First-principles data

Sb1 Sn3 Te6 (#11) was studied in r²SCAN+rVV10, where its magnetic moment per formula unit equals 0.00 μB. Nb1 Ru4 Sn3 (#139) was studied in r²SCAN, where its magnetic moment per formula unit equals 0.91 μB. C2 Cr2 Hf1 N2 Ta1 (#12) was studied in HSE (remark: another spin order may be lower), where its magnetic moment per formula unit equals 5.00 μB. Cu7 O9 Sr2 (#131) was studied in HSE, where its magnetic moment per formula unit equals 2.00 μB. Within r²SCAN, Ti3O (P312) is found to have a magnetic moment per formula unit of 0.00 μB. AlWO4 (C2/m) was studied in r²SCAN, where its magnetic moment per formula unit equals 0.00 μB. Cu2MgPtO4 (P2/m) was studied in r²SCAN+U, where its magnetic moment per formula unit equals 0.00 μB. Within r²SCAN+rVV10, Cu5 K2 Na1 Sc4 Sn5 (#156) is found to have a magnetic moment per formula unit of 0.00 μB. Re1 S2 Se2 V1 (#156) was studied in LDA, where its magnetic moment per formula unit equals 0.00 μB. Within GGA-PBEsol, MnCo6 (Cmcm) (remark: doubtful; another spin order may be lower) is found to have a magnetic moment per formula unit of 6.14 μB. Within rev-vdW-DF2, Cu1 La3 S7 Si1 (#173) is found to have a magnetic moment per formula unit of 0.00 μB. Al17 Cu12 (#217) was studied in r²SCAN, where its magnetic moment per formula unit equals 0.00 μB.